DFT results

Compound & Symmetry & Theory & Vibrational free energy at 50 K [meV/atom] & Vibrational free energy at 100 K [meV/atom] & Vibrational free energy at 200 K [meV/atom] & Vibrational free energy at 298 K [meV/atom] & Vibrational free energy at 600 K [meV/atom] & Vibrational free energy at 1000 K [meV/atom] \\
\hline
B1 strontium monotelluride & - & r²SCAN+rVV10 & 17 & 10 & -20 & -61 & -233 & -521 \\
trigonal SrMnSeO$_{6}$ & P312, #149 & r²SCAN+U & 76 & 75 & 68 & 54 & -22 & -178 \\
monoclinic CaY$_{3}$Mn$_{4}$O$_{12}$ & Pm, #6 & r²SCAN+U & 61 & 60 & 52 & 37 & -49 & -218 \\
rhombohedral cesium hexafluoroniobate(V) & R-3, #148 & r2SCAN & 46 & 40 & 19 & -11 & -142 & -374 \\
Li2MgBr4 & Cmmm & r2SCAN & 26 & 21 & -1 & -35 & -182 & -437 \\
orthorhombic SmNiGa$_{2}$ & Cmmm, #65 & r2SCAN & 27 & 22 & 1 & -32 & -175 & -425 \\
tetragonal CuInSiS$_{4}$ & I-4, #82 & r2SCAN & 44 & 41 & 25 & 0.0 & -118 & -331 \\
monoclinic K$_{2}$BiScTe$_{4}$ & P2/m, #10 & r²SCAN+rVV10 & 18 & 11 & -19 & -60 & -230 & -516 \\
monoclinic K$_{3}$VO$_{3}$S & P2$_{1}$/m, #11 & r2SCAN & 49 & 45 & 28 & 1 & -120 & -338 \\
trigonal InSiO$_{3}$ & P-31m, #162 & r2SCAN & 86 & 85 & 78 & 66 & -5 & -150 \\
ZnIn2Se4 & I-4 & r²SCAN+rVV10 & 25 & 19 & -5 & -40 & -191 & -452 \\
monoclinic La$_{2}$ScCrS$_{6}$ & P2$_{1}$/c, #14 & r2SCAN & 37 & 34 & 18 & -8 & -129 & -350 \\